DFT results

When wurtzite ZnTe is calculated with PET-MAD-S 1.6+D3(BJ) (machine-learned potential), the unit cell volume (Z = 2) is 111.9 Å³ and the volume per atom is 27.97 Å³.

When ordered NaBr0.5Cl0.5 (No. 123) is calculated with PET-OMAD-S (machine-learned potential), the unit cell volume is 96.76 Å³ and the number of atoms in the cell is 4.

When MnAu (No. 12) is calculated with PBEsol, the unit cell volume (4 atoms) is 62.44 Å³.

We ran PBEsol on Hf3ZrS8 (No. 111) and found that its unit cell volume is 236.6 Å³, its number of formula units Z is 1 and its volume per atom is 19.72 Å³.

We ran PBEsol on M'-GdTaO4 and found that its unit cell volume (Z = 2) is 149.5 Å³ and its volume per atom is 12.46 Å³.

We ran PET-OMat-S (machine-learned potential) on AuCu6 (No. 166) and found that its unit cell volume (hexagonal axes) is 272.4 Å³, its number of formula units Z is 3 and its volume per atom is 12.97 Å³.

We ran vdW-DF2 on IrGe2 (No. 225) and found that its unit cell volume (Z = 4) is 236.4 Å³.

We ran r2SCAN on ScSnSbO6 (No. 102) and found that its unit cell volume is 214.2 Å³ and its number of atoms in the cell is 18.

When GdMgAlTiO6 (No. 7) is calculated with r²SCAN+U, the unit cell volume is 205.0 Å³ and the number of formula units Z is 2.

We ran PET-OMAD-S (machine-learned potential) on ZrSi2N4 (Cc) and found that its unit cell volume (28 atoms) is 300.0 Å³.

We ran PET-MAD-S 1.6 (machine-learned potential) on InAl3N2P2 (Pm) and found that its unit cell volume is 130.0 Å³ and its number of formula units Z is 1.

When CsSnTlCl6 (P312) is calculated with PET-MAD-S 1.6+D3(BJ) (machine-learned potential), the unit cell volume is 329.4 Å³ and the number of atoms in the cell is 9.

When C15H10O2 (No. 2) is calculated with HSE06+D3, the unit cell volume is 514.5 Å³ and the number of atoms in the cell is 54.

When ordered Cd0.5Zn0.5SiAs2 (No. 17) is calculated with HSE06, the unit cell volume (32 atoms) is 730.6 Å³.

We ran r2SCAN on LiBC (No. 194) and found that its unit cell volume (6 atoms) is 45.54 Å³.

We ran PBE on YNi2B2C (No. 139) and found that its unit cell volume (12 atoms) is 130.7 Å³.

When HfPdGa (No. 189) is calculated with MACE-MPA-0 (machine-learned potential) (remark: doubtful: it relaxed to a cell whose proportions differ from the given one's by over 8%), the unit cell volume is 154.8 Å³ and the number of formula units Z is 3.

When TlAlPAs (No. 9) is calculated with rev-vdW-DF2, the unit cell volume is 410.9 Å³, the number of formula units Z is 4 and the volume per atom is 25.68 Å³.

We ran HSE12s on Y5HfN6 (C2/m) and found that its unit cell volume is 331.7 Å³ and its number of atoms in the cell is 24.

When Cu2P (No. 225) is calculated with LDA, the unit cell volume (Z = 4) is 154.9 Å³.

When Mg3Hg3Se2Te4 (No. 156) is calculated with MACE-MPA-0 (machine-learned potential), the unit cell volume (Z = 1) is 400.2 Å³ and the volume per atom is 33.35 Å³.

We ran PET-OMAD-S (machine-learned potential) on PtCu2 (No. 164) and found that its unit cell volume is 38.48 Å³ and its number of atoms in the cell is 3.

We ran r2SCAN on InGaZnO4 (No. 160) and found that its unit cell volume (hexagonal axes) is 244.5 Å³, its number of formula units Z is 3 and its volume per atom is 11.64 Å³.

When PdSnSb2 (No. 65) is calculated with LDA, the unit cell volume is 191.3 Å³ and the number of atoms in the cell is 8.

When Na2AgInSe2 (No. 187) is calculated with r2SCAN, the unit cell volume (6 atoms) is 142.6 Å³.

We ran PBE on Be2C (Fm-3m) and found that its unit cell volume is 81.12 Å³ and its number of formula units Z is 4.

When In3AlAs4 (Cm) is calculated with r2SCAN, the unit cell volume is 431.4 Å³ and the number of formula units Z is 2.

We ran r2SCAN on CaHfS3 (No. 62) and found that its unit cell volume (20 atoms) is 437.2 Å³.

When B2 MnPd (No. 221) is calculated with PET-OMat-S (machine-learned potential), the unit cell volume (Z = 1) is 30.42 Å³.

When Cs3Pt6Ge4Si2 (No. 69) is calculated with r2SCAN, the unit cell volume is 1567 Å³ and the number of atoms in the cell is 60.

When Ga4GeSe3 (No. 13) is calculated with PBEsol, the unit cell volume (16 atoms) is 314.4 Å³ and the volume per atom is 19.65 Å³.

We ran LDA on MgSnO2 (No. 99) and found that its unit cell volume (4 atoms) is 67.50 Å³.